Within r²SCAN, Sc2ZrInN (No. 123) is found to have a (ρλ)_max (worst transport axis) of 17.2 ×10⁻¹⁶ Ω m².

Y5NiZn4 (P4/mmm) was studied in r²SCAN, where its (ρλ)_max (worst transport axis) equals 19.6 ×10⁻¹⁶ Ω m².

Within r²SCAN+rVV10, Ni2CoTe3 (No. 11) is found to have a (ρλ)_max (worst transport axis) of 42.9 ×10⁻¹⁶ Ω m² and a spin polarisation of the current of 54 %.

CrRhTiO6 (No. 102) was studied in r²SCAN+U, where its (ρλ)_max (worst transport axis) equals 171 ×10⁻¹⁶ Ω m² and its spin polarisation of the current equals 100 %.

Within r²SCAN, Hf6N5 (C2/m) is found to have a (ρλ)_max (worst transport axis) of 19.3 ×10⁻¹⁶ Ω m².

Ce2Rh2Ga (No. 15) was studied in r²SCAN, where its (ρλ)_max (worst transport axis) equals 27.9 ×10⁻¹⁶ Ω m² and its spin polarisation of the current equals -48 %.

Pd3Pt3In2 (No. 47) was studied in r²SCAN, where its (ρλ)_max (worst transport axis) equals 12.5 ×10⁻¹⁶ Ω m².

Within r²SCAN, Nb3S4 (No. 12) is found to have a (ρλ)_max (worst transport axis) of 488 ×10⁻¹⁶ Ω m².

Within r²SCAN, Mn2MoAl (No. 123) is found to have a (ρλ)_max (worst transport axis) of 14.5 ×10⁻¹⁶ Ω m² and a spin polarisation of the current of 31 %.

NiSe4 (No. 14) was studied in r²SCAN+rVV10, where its (ρλ)_max (worst transport axis) equals 58.0 ×10⁻¹⁶ Ω m² and its spin polarisation of the current equals 30 %.

Within r²SCAN, Mg14NiGa (No. 38) is found to have a (ρλ)_max (worst transport axis) of 16.6 ×10⁻¹⁶ Ω m².

Within r²SCAN, Cu5Si2 (No. 63) is found to have a (ρλ)_max (worst transport axis) of 14.0 ×10⁻¹⁶ Ω m².

Within r²SCAN, Fe3Ni2Ir (No. 65) is found to have a (ρλ)_max (worst transport axis) of 52.5 ×10⁻¹⁶ Ω m².

CoNiSi4 (P4/mmm) was studied in r²SCAN, where its (ρλ)_max (worst transport axis) equals 16.0 ×10⁻¹⁶ Ω m².

CsTlPb (No. 8) was studied in r²SCAN, where its (ρλ)_max (worst transport axis) equals 870 ×10⁻¹⁶ Ω m².

Within r²SCAN, YPtCuGa2 (P4/nmm) is found to have a (ρλ)_max (worst transport axis) of 18.4 ×10⁻¹⁶ Ω m².